First-principles data

At the GGA-PBE level, tetragonal C2 Ta1 Ti1 in P4/mmm shows a volume of the conventional unit cell of 43.00 Å³, a number of atoms in the cell of 4 and a volume per atom of 10.75 Å³.

At the r2SCAN meta-GGA level, monoclinic Cr1 Cs1 Li1 O4 in P2$_1$/c shows a volume of the conventional unit cell of 490.3 Å³ and a number of atoms in the cell of 28.

According to SevenNet-l3i5+D3(BJ) (machine-learned potential), monoclinic C$_2$H$_{10}$BN in P2$_1$/c has a volume of the conventional unit cell (56 atoms) of 454.6 Å³.

According to GGA-PBEsol, HgGeSe in Pmn21 has a volume of the conventional unit cell of 148.4 Å³ and a number of atoms in the cell of 6.

At the r2SCAN meta-GGA level, tetragonal Al4 Cu4 Mn4 Y1 in I4/mmm shows a volume of the conventional unit cell (Z = 2) of 390.3 Å³.

At the r2SCAN meta-GGA level, Nb2CuSb3 in P-4m2 shows a volume of the conventional unit cell of 119.0 Å³ and a number of atoms in the cell of 6.

According to r2SCAN meta-GGA, tetragonal Be1 Mo1 O4 in I$\bar{4}$ has a volume of the conventional unit cell (Z = 2) of 230.0 Å³.

According to mBEEF, GaAlO2 in R-3m has a volume of the conventional unit cell (hexagonal axes) of 124.4 Å³, a number of atoms in the cell of 12 and a volume per atom of 10.37 Å³.

According to GGA-PBE, rhombohedral Fe6 Mn11 Tb2 in R$\bar{3}$m has a volume of the conventional unit cell (hexagonal axes, 57 atoms) of 725.6 Å³ and a volume per atom of 12.73 Å³.

At the MACE-MPA-0 (machine-learned potential) level, trigonal C4 Si3 Zr1 in P3m1 shows a volume of the conventional unit cell (8 atoms) of 96.13 Å³.

At the GGA-PBEsol level, orthorhombic Bi7 In8 P1 in Imm2 shows a volume of the conventional unit cell (32 atoms) of 1225 Å³.

At the r2SCAN+rVV10 level, orthorhombic Pb1 S4 Tm2 in Pnma shows a volume of the conventional unit cell (28 atoms) of 658.0 Å³.

At the PET-OMat-S (machine-learned potential) level, NaCd4P3 in R-3m shows a volume of the conventional unit cell (hexagonal axes) of 565.1 Å³, a number of formula units Z of 3 and a volume per atom of 23.54 Å³.

According to rSCAN, CaAsH in P21/m has a volume of the conventional unit cell (Z = 2) of 114.5 Å³.

At the GGA-PBE level, monoclinic Al1 In1 O3 in C2/m shows a volume of the conventional unit cell of 225.5 Å³ and a number of formula units Z of 4.

At the DFT-LDA level, GeHf5N8 in Pm shows a volume of the conventional unit cell of 207.6 Å³ and a number of formula units Z of 1.